Computed values

Formula; Space group; Method; States at the Fermi level [per eV per atom]
Y₅Fe₂ intermetallic; C2/c; r2SCAN meta-GGA; 1.11